DFT results

[r2SCAN+U] ZnIn2CrO6 (P1): average self-force constant of Zn = 142 N/m, average self-force constant of In = 261 N/m, average self-force constant of Cr = 388 N/m, average self-force constant of O = 199 N/m
[r2SCAN] Hf2ZrFe3 (P4/mmm): ρλ figure of merit along the worst transport axis = 33.8 ×10⁻¹⁶ Ω m²
[r2SCAN] Sr2CaYS4 (P2/m): volume per atom = 24 Å³/atom
[r2SCAN] Ti6O (Cmmm): ρλ figure of merit along the worst transport axis = 38.1 ×10⁻¹⁶ Ω m²
[r2SCAN] YScS3 (Pnma), calculated at 600 K: ω at 50% κph accumulation = 71 1/cm, ω at 90% κph accumulation = 223 1/cm
[r2SCAN] MnGaGe (P4/nmm): Mn 3d PDOS per atom integrated over occupied states = 5.7, centre of gravity of the occupied Mn 3d states with respect to the Fermi energy = -2.80 eV, Ga 4s PDOS per atom integrated over occupied states = 1.2, centre of gravity of the occupied Ga 4s states with respect to the Fermi energy = -6.45 eV, Ga 4p PDOS per atom integrated over occupied states = 2.1, centre of gravity of the occupied Ga 4p states with respect to the Fermi energy = -4.30 eV
[r2SCAN+rVV10] HgCl2 (Pnma): E_above_hull = 0.0 meV atom⁻¹, E_coh = 1.97 eV per atom, volumetric mass density = 5.70 g/cm³, heat of formation with spin-orbit effects included = -0.841 eV per atom; vs experimental value: cohesive energy 529 kJ/mol (298 K), density 5.6 g/cm³ (orthorhombic, 298 K), formation enthalpy -224.3 kJ/mol (298.15 K)
[r2SCAN] YV2Al20 (Fd-3m): unscreened Drude ħω_p = 2.75 eV, lowest plasmon frequency = 16.50 eV, plasmonic FOM (−Re ε/Im ε) at 633 nm = 0.42, solar absorptance at zero transmittance = 28 %, luminous transmittance T_lum for a 10 nm thin film = 14 %, interband ε2 averaged over 800–2500 nm = 91